Formula  Space group  Method  Result
YCdZn  P$\bar{6}$2m, no. 189  r2SCAN  yttrium 4d occupation number per atom 2.6; centre of gravity of the occupied Y 4d states with respect to the Fermi energy -1.65 eV; cadmium 4d occupation number per atom 9.9; centre of gravity of the occupied Cd 4d states with respect to the Fermi energy -9.01 eV; zinc 3d occupation number per atom 9.9; centre of gravity of the occupied Zn 3d states with respect to the Fermi energy -7.26 eV
Ca2LaRuC4  C2/m  r2SCAN  carbon 2p occupation number per atom 3.3; centre of gravity of the occupied C 2p states with respect to the Fermi energy -5.09 eV
Ga$_4$SnS$_7$  Pmn2$_1$, no. 31  r2SCAN  sulfur 3p occupation number per atom 4.6; barycentre of the filled part of the S 3p band referenced to the valence band edge E$_v$ -2.32 eV
Zn$_2$Ga$_3$Al$_6$  R$\bar{3}$m, no. 166  r2SCAN  zinc 3d occupation number per atom 9.9; centre of gravity of the occupied Zn 3d states with respect to the Fermi energy -7.96 eV; gallium 4s occupation number per atom 1.2; centre of gravity of the occupied Ga 4s states with respect to the Fermi energy -5.60 eV; gallium 4p occupation number per atom 2.0; centre of gravity of the occupied Ga 4p states with respect to the Fermi energy -4.65 eV
EuIn$_2$P$_2$  P6$_3$/mmc, no. 194  r2SCAN+rVV10  europium 5d occupation number per atom 1.6; europium 4f occupation number per atom 6.9; centre of gravity of the occupied Eu 4f states with respect to the Fermi energy -0.48 eV; indium 5s occupation number per atom 1.0; centre of gravity of the occupied In 5s states with respect to the Fermi energy -6.88 eV; indium 5p occupation number per atom 1.7
Sr$_2$Cu$_5$Zn$_4$  Fmmm, no. 69  r2SCAN  copper 3d occupation number per atom 9.8; centre of gravity of the occupied Cu 3d states with respect to the Fermi energy -3.05 eV; zinc 3d occupation number per atom 10; centre of gravity of the occupied Zn 3d states with respect to the Fermi energy -7.44 eV
ScCo$_4$Sn$_6$  I$\bar{4}$2m, no. 121  r2SCAN  scandium 3d occupation number per atom 1.8; centre of gravity of the occupied Sc 3d states with respect to the Fermi energy -2.20 eV; cobalt 3d occupation number per atom 8.1; centre of gravity of the occupied Co 3d states with respect to the Fermi energy -1.83 eV; tin 5s occupation number per atom 1.4; centre of gravity of the occupied Sn 5s states with respect to the Fermi energy -7.93 eV
Bi$_2$FePdO$_6$  P2$_1$/c, no. 14  r2SCAN+U  bismuth 6s occupation number per atom 1.8; barycentre of the filled part of the Bi 6s band referenced to the valence band edge E$_v$ -9.03 eV; bismuth 6p occupation number per atom 1.3; barycentre of the filled part of the Bi 6p band referenced to the valence band edge E$_v$ -4.57 eV; iron 3d occupation number per atom 5.7; barycentre of the filled part of the Fe 3d band referenced to the valence band edge E$_v$ -6.44 eV
ScSi  Cmcm, no. 63  r2SCAN  scandium 3d occupation number per atom 2.0; centre of gravity of the occupied Sc 3d states with respect to the Fermi energy -1.84 eV; silicon 3p occupation number per atom 3.1; centre of gravity of the occupied Si 3p states with respect to the Fermi energy -3.28 eV
SrAg10Zn2  Fmmm  r2SCAN  silver 4d occupation number per atom 9.9; centre of gravity of the occupied Ag 4d states with respect to the Fermi energy -4.90 eV; zinc 3d occupation number per atom 10; centre of gravity of the occupied Zn 3d states with respect to the Fermi energy -7.67 eV
Nb$_2$Ni$_3$Zn  Fmmm, no. 69  r2SCAN  niobium 4d occupation number per atom 4.5; centre of gravity of the occupied Nb 4d states with respect to the Fermi energy -2.41 eV; nickel 3d occupation number per atom 8.8; centre of gravity of the occupied Ni 3d states with respect to the Fermi energy -1.83 eV; zinc 3d occupation number per atom 9.9; centre of gravity of the occupied Zn 3d states with respect to the Fermi energy -7.37 eV
V$_4$Cr$_5$Al  P4/mmm, no. 123  r2SCAN  vanadium 3d occupation number per atom 3.9; centre of gravity of the occupied V 3d states with respect to the Fermi energy -1.51 eV; chromium 3d occupation number per atom 5.2; centre of gravity of the occupied Cr 3d states with respect to the Fermi energy -1.64 eV; aluminum 3p occupation number per atom 2.4; centre of gravity of the occupied Al 3p states with respect to the Fermi energy -3.10 eV
Tl$_2$PaSb$_2$Se$_6$  C2/m, no. 12  r2SCAN+rVV10  thallium 6s occupation number per atom 1.9; barycentre of the filled part of the Tl 6s band referenced to the valence band edge E$_v$ -5.51 eV; thallium 6p occupation number per atom 1.0; protactinium 6d occupation number per atom 2.4; protactinium 5f occupation number per atom 1.8; barycentre of the filled part of the Pa 5f band referenced to the valence band edge E$_v$ -0.94 eV
antiperovskite Yb$_3$PbO  -  r2SCAN  ytterbium 5d occupation number per atom 1.4; centre of gravity of the occupied Yb 5d states with respect to the Fermi energy -3.50 eV; ytterbium 4f occupation number per atom 13.8; centre of gravity of the occupied Yb 4f states with respect to the Fermi energy -0.28 eV; lead 6s occupation number per atom 1.2; centre of gravity of the occupied Pb 6s states with respect to the Fermi energy -9.12 eV
Zr$_3$Ni$_7$As$_4$  C2/m, no. 12  r2SCAN  arsenic 4p occupation number per atom 3.9; centre of gravity of the occupied As 4p states with respect to the Fermi energy -5.08 eV
Rb$_3$KRu$_2$O$_8$  P$\bar{3}$m1, no. 164  r2SCAN  rubidium 4p occupation number per atom 6.0; barycentre of the filled part of the Rb 4p band referenced to the valence band edge E$_v$ -10.67 eV; potassium 3p occupation number per atom 5.9; barycentre of the filled part of the K 3p band referenced to the valence band edge E$_v$ -12.87 eV; ruthenium 4d occupation number per atom 5.4; barycentre of the filled part of the Ru 4d band referenced to the valence band edge E$_v$ -5.73 eV
Ta$_2$NiGa$_3$  P6$_3$/mmc, no. 194  r2SCAN  gallium 4p occupation number per atom 2.4; centre of gravity of the occupied Ga 4p states with respect to the Fermi energy -4.48 eV
CaGe$_5$Br$_{12}$  C2/m, no. 12  r2SCAN+rVV10  germanium 4s occupation number per atom 2.0; barycentre of the filled part of the Ge 4s band referenced to the valence band edge E$_v$ -6.02 eV; germanium 4p occupation number per atom 1.6; bromine 4p occupation number per atom 5.3; barycentre of the filled part of the Br 4p band referenced to the valence band edge E$_v$ -2.25 eV
MoCr$_2$Ga  Ama2, no. 40  r2SCAN  gallium 4p occupation number per atom 2.5; centre of gravity of the occupied Ga 4p states with respect to the Fermi energy -3.34 eV
LaCu11Ga  C2/m  r2SCAN  gallium 4s occupation number per atom 1.3; centre of gravity of the occupied Ga 4s states with respect to the Fermi energy -7.35 eV; gallium 4p occupation number per atom 2.9; centre of gravity of the occupied Ga 4p states with respect to the Fermi energy -3.59 eV
CuInHfSe$_3$  P2$_1$/m, no. 11  r2SCAN  copper 3d occupation number per atom 9.7; barycentre of the filled part of the Cu 3d band referenced to the valence band edge E$_v$ -2.47 eV; indium 5s occupation number per atom 1.9; barycentre of the filled part of the In 5s band referenced to the valence band edge E$_v$ -3.50 eV; indium 5p occupation number per atom 0.9; hafnium 5d occupation number per atom 2.7
BiCu$_6$O$_8$  Fm$\bar{3}$m, no. 225  r2SCAN+U  oxygen 2p occupation number per atom 5.1; centre of gravity of the occupied O 2p states with respect to the Fermi energy -4.37 eV
Sc4GaAlO  Cmcm  r2SCAN  scandium 3d occupation number per atom 1.7; centre of gravity of the occupied Sc 3d states with respect to the Fermi energy -2.02 eV; gallium 4s occupation number per atom 1.3; centre of gravity of the occupied Ga 4s states with respect to the Fermi energy -6.36 eV; gallium 4p occupation number per atom 2.8; centre of gravity of the occupied Ga 4p states with respect to the Fermi energy -1.70 eV
Ba6NiAgAu2  R3  r2SCAN  barium 5p occupation number per atom 6.0; centre of gravity of the occupied Ba 5p states with respect to the Fermi energy -14.38 eV; nickel 3d occupation number per atom 9.2; centre of gravity of the occupied Ni 3d states with respect to the Fermi energy -1.34 eV; silver 4d occupation number per atom 9.9; centre of gravity of the occupied Ag 4d states with respect to the Fermi energy -5.01 eV